{"compound": "Ag4Al", "space_group": "R-3m", "method": "EAM (force field)", "unit-cell volume (hexagonal axes) [Å³]": 253.5, "number of atoms in the cell": 15, "volume per atom [Å³]": 16.90}
{"compound": "Ba2ZrTiO6", "space_group": "P4/mmm", "method": "r2SCAN meta-GGA", "unit-cell volume [Å³]": 138.1, "number of formula units Z": 1, "volume per atom [Å³]": 13.81}
{"compound": "ScCoSi", "space_group": "Pnma", "method": "DFT (PBEsol)", "unit-cell volume [Å³]": 170.1, "number of atoms in the cell": 12}
{"compound": "B3As2Sb", "space_group": "P-4m2", "method": "r2SCAN meta-GGA", "unit-cell volume [Å³]": 181.2, "number of atoms in the cell": 12, "volume per atom [Å³]": 15.10}
{"compound": "AuO", "space_group": "P21/c", "method": "r2SCAN meta-GGA", "unit-cell volume [Å³]": 118.0, "number of atoms in the cell": 8}
{"compound": "SrPbHf2O6", "space_group": "P4/mmm", "method": "optB88-vdW", "unit-cell volume (Z = 1) [Å³]": 142.8}
{"compound": "NbIr", "space_group": "P4/mmm", "method": "DFT (PBEsol)", "unit-cell volume [Å³]": 31.05, "number of formula units Z": 1, "volume per atom [Å³]": 15.53}
{"compound": "zinc sulfate", "space_group": "Cmcm", "method": "r2SCAN meta-GGA", "unit-cell volume [Å³]": 266.2, "number of formula units Z": 4}
{"compound": "Cu2GaVSe4", "space_group": "I-4", "method": "PET-OMat-S (machine-learned potential)", "unit-cell volume (16 atoms) [Å³]": 359.8, "volume per atom [Å³]": 22.49}
{"compound": "Mn2Fe3", "space_group": "C2/m", "method": "DFT (PBEsol)", "unit-cell volume [Å³]": 106.9, "number of formula units Z": 2}
{"compound": "AlNbC", "space_group": "R3m", "method": "r2SCAN meta-GGA", "unit-cell volume (hexagonal axes, Z = 3) [Å³]": 113.5}
{"compound": "beryllium telluride", "space_group": "Fm-3m", "method": "WC", "unit-cell volume [Å³]": 150.9, "number of formula units Z": 4}
{"compound": "Fe2HF7", "space_group": "I41md", "method": "r2SCAN+U", "unit-cell volume [Å³]": 555.2, "number of formula units Z": 4}
{"compound": "Ba2CaPoO6", "space_group": "Fm-3m", "method": "r2SCANh", "unit-cell volume [Å³]": 627.6, "number of atoms in the cell": 40}
{"compound": "Fe3P", "space_group": "I-4", "method": "optB86b-vdW", "unit-cell volume (32 atoms) [Å³]": 350.7}
{"compound": "Gd2CoIr5Pt4", "space_group": "Immm", "method": "DFT (PBEsol)", "unit-cell volume [Å³]": 404.7, "number of formula units Z": 2}